Crystal	Symmetry	Theory	Result
Sr₂Ir₄AlSi₃	P4̄m2	DFT (r2SCAN)	Fermi-level DOS including spin-orbit effects 0.38 per eV per atom
Ir₂WAl	P4/mmm	DFT (r2SCAN)	Fermi-level DOS including spin-orbit effects 0.21 per eV per atom; cohesion energy calculated with SO coupling 6.63 eV per atom
Ag₂AuSnTe₄	I4̄2m	r2SCAN+rVV10	Fermi-level DOS including spin-orbit effects 0.46 per eV per atom
HfTi2Ta	P4/mmm	DFT (r2SCAN)	Fermi-level DOS including spin-orbit effects 0.91 per eV per atom; cohesion energy calculated with SO coupling 5.66 eV per atom
Tl₃AgTe₂Se₆	C2/m	r2SCAN+rVV10	Fermi-level DOS including spin-orbit effects 0.011 per eV per atom
La5Sn2As	I4/mcm	DFT (r2SCAN)	Fermi-level DOS including spin-orbit effects 0.83 per eV per atom
Sc₃TeSe₂	Immm	DFT (r2SCAN)	Fermi-level DOS including spin-orbit effects 0.64 per eV per atom
Hf₂Ni₃Rh₃	Pmmm	DFT (r2SCAN)	Fermi-level DOS including spin-orbit effects 0.43 per eV per atom; cohesion energy calculated with SO coupling 5.84 eV per atom
Ta₁₄Al	P4₂/mnm	DFT (r2SCAN)	Fermi-level DOS including spin-orbit effects 0.72 per eV per atom; cohesion energy calculated with SO coupling 7.30 eV per atom
Au3Ga2Bi	Pmmn	DFT (r2SCAN)	Fermi-level DOS including spin-orbit effects 0.31 per eV per atom
LaPtSnH₂	P6₃/mmc	DFT (r2SCAN)	Fermi-level DOS including spin-orbit effects 0.23 per eV per atom
SrPd₂Pt₃	P6/mmm	DFT (r2SCAN)	Fermi-level DOS including spin-orbit effects 0.59 per eV per atom
Sr₂PdIn₂Sn₄	I4/mmm	DFT (r2SCAN)	Fermi-level DOS including spin-orbit effects 0.40 per eV per atom
Fe6CoPt	R-3m	DFT (r2SCAN)	Fermi-level DOS including spin-orbit effects 0.40 per eV per atom; cohesion energy calculated with SO coupling 4.83 eV per atom
Nb2WRh	P4/mmm	DFT (r2SCAN)	Fermi-level DOS including spin-orbit effects 0.84 per eV per atom; cohesion energy calculated with SO coupling 6.60 eV per atom
BiAuTe₂	R3̄m	r2SCAN+rVV10	Fermi-level DOS including spin-orbit effects 0.40 per eV per atom
La₂YSb₃	Immm	r2SCAN+rVV10	Fermi-level DOS including spin-orbit effects 0.11 per eV per atom
La2Pt4AuAs3	P-4m2	DFT (r2SCAN)	Fermi-level DOS including spin-orbit effects 0.46 per eV per atom
HfTa₃C₂As₂	P3m1	DFT (r2SCAN)	Fermi-level DOS including spin-orbit effects 0.23 per eV per atom
Mg₆RhAu₃	P2₁/m	DFT (r2SCAN)	Fermi-level DOS including spin-orbit effects 0.28 per eV per atom
BiCu₃O₆	Cmmm	DFT (r2SCAN)	Fermi-level DOS including spin-orbit effects 0.25 per eV per atom
Hf₄GaSi	P4/mcc	DFT (r2SCAN)	Fermi-level DOS including spin-orbit effects 0.59 per eV per atom
Pd₈As₂Te	C2/m	DFT (r2SCAN)	Fermi-level DOS including spin-orbit effects 0.39 per eV per atom
Ca₆CuAu₃	P2₁/m	DFT (r2SCAN)	Fermi-level DOS including spin-orbit effects 0.64 per eV per atom
TaFeGe	P-62m	DFT (r2SCAN)	Fermi-level DOS including spin-orbit effects 0.46 per eV per atom
HfNb₃Zn₈	P3m1	DFT (r2SCAN)	Fermi-level DOS including spin-orbit effects 0.49 per eV per atom; cohesion energy calculated with SO coupling 3.30 eV per atom
TaNi7	P-6m2	DFT (r2SCAN)	Fermi-level DOS including spin-orbit effects 0.96 per eV per atom; cohesion energy calculated with SO coupling 5.03 eV per atom
W₂RhB₂	Immm	DFT (r2SCAN)	Fermi-level DOS including spin-orbit effects 0.35 per eV per atom; cohesion energy calculated with SO coupling 6.91 eV per atom
V₆CoAu	Pm3̄	DFT (r2SCAN)	Fermi-level DOS including spin-orbit effects 1.14 per eV per atom
RbTcI₆	C2/m	r2SCAN+rVV10	Fermi-level DOS including spin-orbit effects 0.39 per eV per atom
Mg₂Ag₂Au₃	C2/m	DFT (r2SCAN)	Fermi-level DOS including spin-orbit effects 0.24 per eV per atom
Ba2Pt3AgGe4	P-4m2	DFT (r2SCAN)	Fermi-level DOS including spin-orbit effects 0.50 per eV per atom